DFT results

## intermetallic Ca2Ni4ZnSn3 (P-4m2, #115)
r²SCAN results
σ_abs/V for a small spherical nanoparticle in water at λ = 400–700 nm: 28 μm²/μm³
σ_abs/V for a small spherical nanoparticle in water at λ = 700–1350 nm: 6.2 μm²/μm³

## Nd2H2SeS (P-3m1)
r²SCAN results
effective mass of holes in the a–b plane: 0.23 mₑ
hole effective mass along the c axis: 7.0 mₑ

## intermetallic BaSrPd2Ga2 (P-3m1, #164)
r²SCAN results
σ_abs/V for a small spherical nanoparticle in water at λ = 400–700 nm: 34 μm²/μm³
σ_abs/V for a small spherical nanoparticle in water at λ = 700–1350 nm: 7.9 μm²/μm³

## intermetallic BaSrMg5Ag5 (Pmmm, #47)
BEEF-vdW results
remark: doubtful: it includes the strain energy of another functional's geometry
formation energy: -0.21 eV atom⁻¹

## AgSnGe2Te4 (P2/m), -0.75% uniaxial strain along [010]
PET-OMat-S (machine-learned potential) results
cell volume per atom: 27.7 Å³ per atom

## Ti5CrGa2 (P-4m2)
r²SCAN results
log-log slope of magnetic moment versus volume: 1.46
bulk modulus B: 114 GPa

## Rb2CdBr2Cl2 (I4/mmm)
r²SCAN results
Eg (r2SCAN, no SOC): 3.49 eV

## intermetallic Cu6Zn8Al (R-3, #148)
r²SCAN results
interband part of Im ε(ω) at a photon energy of 3 eV: 13
interband part of Im ε(ω) at a photon energy of 5 eV: 5.2

## CuSnSeF (P4/nmm)
r²SCAN results
m*_DOS (electrons): 0.88 mₑ
effective density of states at the conduction band edge at room temperature: 2.1e+19 cm^-3
energy distance from the lowest conduction band to the next: 1.07 eV
hole effective mass: 0.70 mₑ
density-of-states mass md* for holes: 3.2 mₑ
hole effective density of states (Nv) at room temperature: 1.4e+20 cm^-3

## intermetallic CsNaLi4Bi2 (P3m1, #156)
GGA-PBEsol results
theoretical density: 4.097 g/cc
mean nearest-neighbour distance: 2.942 angstrom
lattice parameter a: 4.871 angstrom
lattice parameter c: 11.87 angstrom
average distance between Na and its 6 nearest neighbours: 3.304 angstrom
average distance between Li and its 6 nearest neighbours: 2.895 angstrom

## SrAcAlTiO6 (R3m)
HSE results
calculated minimum direct band gap: 4.18 eV
calculated band gap with SOC: 4.08 eV
theoretical density: 6.94 g/cc
energy relative to the most stable decomposition products: 7 meV atom⁻¹

## nickel aluminum gallium silicide Ni6AlGaSi4 (P6/mmm, #191)
GGA-PBEsol results
remark: without LO-TO splitting
highest Γ-point phonon frequency: 458 cm⁻¹

## WMoTeSeS2 (P3m1, #156)
r²SCAN+rVV10 results
plasma frequency ωp: 0.54 eV
RMS Fermi velocity: 1.89 ×10⁵ m/s
resistivity–mean free path product (ρλ): 357 ×10⁻¹⁶ Ω m²
lowest Drude plasma frequency: 0.00 eV
largest principal value of ωp: 0.66 eV
ρ0λ along the best axis: 238 ×10⁻¹⁶ Ω m²

## strontium titanium oxide Sr2Ti3O8 (C2/m, #12)
r²SCAN results
pressure derivative of the highest mode frequency: 4.9 cm-1/GPa
mode gamma of the highest-energy phonon: 0.93
lowest mode gamma of vibrations at 50 cm-1 or higher: 0.71
K: 130 GPa

## NiAs-type BaO (P6_3/mmc, #194), C_O defect
r²SCAN with HSE06 band edges results
transition level ε(0/1−) measured from the VBM: 2.78 eV
transition level ε(0/1−) measured down from the CBM: 1.03 eV

## AcCr(PO4)2 (P-3, #147)
r²SCAN+U results
formation energy: -2.95 eV atom⁻¹

## silver manganese aluminum telluride Ag2MnAlTe4 (I-4, #82)
HSE results
calculated band gap: 0.00 eV

## Al5GaNP3As2 (Pm, #6)
PBEsol+D3(BJ) results
cell volume per atom: 19.0 Å³ per atom

## NH4MgBr3 (P6_3, #173)
r²SCAN+rVV10 results
m*_DOS (electrons): 0.33 mₑ
effective density of states at the conduction band edge at room temperature: 4.7e+18 cm^-3
energy distance from the lowest conduction band to the next: 0.90 eV
hole effective mass: 2.9 mₑ
density-of-states mass md* for holes: 8.1 mₑ
hole effective density of states (Nv) at room temperature: 5.8e+20 cm^-3

## intermetallic Fe4GaAlSn2 (Pmmm, #47)
MACE-MPA-0 (machine-learned potential) results
remark: doubtful: it relaxed to a cell whose proportions differ from the given one's by over 8%
lowest zone-centre optic mode frequency (negative when imaginary): 15.23 cm⁻¹

## Sc4CO (Imma)
r²SCAN results
r2SCAN London penetration depth λL in the clean limit, including any SOC correction: 79 nm
clean-limit coherence length (r2SCAN, with any SOC correction): 2630 nm
λep⟨(ħω)²⟩ in r²SCAN, including any correction for spin–orbit coupling: 410 meV²
r2SCAN logarithmically averaged phonon energy ħω_log, with the spin-orbit coupling correction if any: 30.0 meV

## CsTiO6I (P312, #149), (11-20) surface plane, 7.8 Å thick layer
r²SCAN results
calculated band gap: 2.46 eV

## manganese germanide Mn3Ge2 (R-3m, #166)
r²SCAN results
Fermi-level density of states: 0.41 per eV per atom

## intermetallic MnPdAuZn (I-4m2, #119)
r²SCAN results
σ_abs/V for a small spherical nanoparticle in water at λ = 400–700 nm: 20 μm²/μm³
σ_abs/V for a small spherical nanoparticle in water at λ = 700–1350 nm: 5.2 μm²/μm³